According to RPBE, the orthorhombic Fe3Mn13 (011) surface in Amm2, No. 38 (remark: on the MnFe side of (011), next to Fe and Mn) has a barrier to splitting adsorbed N2 in RPBE of 0.63 eV and an energy of N2's fragments side by side in RPBE of -0.87 eV.